DFT results

formula & space group & method & result \\
\hline
NiPd$_3$AuHgAl$_3$ & Amm2 & r2SCAN & cell volume (36 atoms) 534.2 Å³; volume per atom 14.84 Å³ \\
Ti$_7$Ni$_4$SiB$_{12}$ & Pmmm & r2SCAN & cell volume (Z = 1) 223.0 Å³ \\
K2Cu2TeO6 & C2/m & r2SCAN+U & cell volume (Z = 2) 313.3 Å³; volume per atom 14.24 Å³ \\
Pu$_2$Pt & Pnma & LDA & cell volume (Z = 4) 264.4 Å³ \\
Rb$_2$CaMgCl$_6$ & I4/m & r2SCAN+rVV10 & cell volume (Z = 2) 538.0 Å³ \\
ScInS2 & P63/mmc & r2SCAN & cell volume 180.1 Å³; number of atoms in the cell 8 \\
Sc$_2$TiLaO$_6$ & R3 & MACE-MPA-0 (machine-learned potential) & cell volume (hexagonal axes) 379.6 Å³; number of atoms in the cell 30 \\
CGeSi$_6$ & R3m & GFN1-xTB (tight binding) & cell volume (hexagonal axes) 473.3 Å³; number of atoms in the cell 24 \\
NpBi & Fm-3m & r2SCAN & cell volume 264.1 Å³; number of atoms in the cell 8; volume per atom 33.01 Å³ \\
BaClI & C2/m & r2SCAN+rVV10 & cell volume (Z = 4) 496.3 Å³; volume per atom 41.36 Å³ \\
Hg$_7$Cu & Fmmm & HSE06 & cell volume 739.4 Å³; number of atoms in the cell 32 \\
W$_3$Mo$_5$ & Imm2 & PBEsol & cell volume 247.4 Å³; number of formula units Z 2 \\
HfRu & Fd-3m & r2SCAN & cell volume 268.8 Å³; number of atoms in the cell 16 \\
W$_2$AlInS$_8$ & Cm & r2SCAN & cell volume 483.6 Å³; number of atoms in the cell 24; volume per atom 20.15 Å³ \\
Ti$_2$TaWCo$_8$ & R3m & SevenNet-0 (machine-learned potential) & cell volume (hexagonal axes) 444.0 Å³; number of atoms in the cell 36; volume per atom 12.33 Å³ \\
Ti$_2$Nb$_3$VN$_6$ & P3m1 & PBEsol & cell volume (Z = 1) 117.1 Å³; volume per atom 9.762 Å³ \\